Simulation summary

wurtzite-kesterite Ag2ZnSiS4, uniaxial [001] strain of -3%, laterally clamped; r2SCAN+D3(BJ); energy relative to the unstrained cell 5.580 meV/atom; uniaxial stress, positive in tension -2.906 GPa
Nb3WFe8 (P3m1, #156); r2SCAN; states at the Fermi level 0.80 per eV per atom
Hf3O (P6322, #182); r2SCAN; permittivity at 633 nm (ε1) 6.7; permittivity at 633 nm (ε2) 17
TlGa3Al3Sb7 (R3m, #160); PET-OMat-S+D3(BJ) (machine-learned potential); shear modulus (Hill average) 24.92 GPa; Young's modulus (Hill average) 63.87 GPa; elastic constant C11 85.48 GPa; elastic constant C12 30.95 GPa; elastic constant C13 27.70 GPa; elastic constant C33 94.70 GPa
Nb2C (Pnma); r2SCAN; field gradient Vzz (C) -0.38 ×10²¹ V/m²; field gradient's asymmetry (C) 0.81
SrPd3Cu2 (P6/mmm, #191); SCAN; volume 17.3 Å³ per atom
YSc2N3 (P-3m1, #164); G0W0 with spin-orbit coupling; calculated band gap 1.05 eV
Tl3CrSb2Se6 (C2/m, #12); HSE06; calculated least direct gap 0.86 eV; calculated band gap with spin-orbit coupling 0.54 eV
Cs3RbAu4 (Pm-3m, #221); HSE06; energy of formation -0.24 eV per atom
TmHIBr (R3m); r2SCAN+rVV10; mean electron mass 0.86 electron masses
Pd15SeTe16 (P-3m1, #164); vdW-DF-C09; density of states within about 0.4 eV of the Fermi level 0.536 states/eV per atom
Nb2Ir9Rh (P4/mmm), Au substituting for Ir (site 2 of 4), 5.56% Au; PBEsol; density of states within about 0.4 eV of the Fermi level 0.816 states/eV per atom